{"compound": "ErNi2Si2 (erbium nickel silicide)", "space_group": "I4/mmm", "method": "r²SCAN", "unit cell volume (Z = 2) [Å³]": 145.1}
{"compound": "Ga2Al3B3P8", "space_group": "P-6m2", "method": "rev-vdW-DF2", "cell volume V (Z = 1) [Å³]": 272.9}